Computed values

DFT-PBE run on TbIrSi3 (I4mm, tetragonal) finished: unit-cell volume (10 atoms) = 173.2 Å³
DFT-PBEsol run on TiSiSe (P4/nmm, tetragonal) finished: unit-cell volume (Z = 2) = 94.56 Å³
DFT-r2SCAN run on Zr2Mo2CrC5 (R3m, rhombohedral) finished: unit-cell volume (hexagonal axes, Z = 3) = 331.0 Å³
DFT-PBEsol run on W2Pt3 (I4/mmm, tetragonal) finished: unit-cell volume (Z = 2) = 151.0 Å³, volume per atom = 15.10 Å³